Formula; Symmetry; Case; Method; Result
SrSn2O3; Pcca, orthorhombic; gap: HSE06; the Bethe-Salpeter equation (on r2SCAN's bands); "S1 exciton binding energy (BSE) 0.583 eV; energy separation from S1 to the first bright excitonic state 293 meV; energy difference ΔE between the first non-dark singlet state and the lowest singlet state 143 meV; singlet–triplet energy gap ΔEST 366.0 meV"
ZnCl2; I-42d; gap: HSE06; the Bethe-Salpeter equation (on r2SCAN's bands); "S1 exciton binding energy (BSE) 0.873 eV; energy separation from S1 to the first bright excitonic state 0.000 meV; energy difference ΔE between the first non-dark singlet state and the lowest singlet state 0.000 meV; total oscillator strength of the lowest bright exciton 3.33 per nm³; lowest bright exciton oscillator strength for optimally polarised light 10.0 per nm³; singlet–triplet energy gap ΔEST 217.7 meV"